Task: estimate the r2SCAN result for YbTaB₂ [No. 38].
Answer: unit cell volume (Z = 2) 111.1 Å³